We ran r2SCAN on TaWCo6 in #225 and found that its unit-cell volume (32 atoms) is 367.0 Å³ and its volume per atom is 11.47 Å³.

We ran r2SCAN+rVV10 on HgSn2Ge12As2 in #164 and found that its unit-cell volume is 407.3 Å³ and its number of atoms in the cell is 17.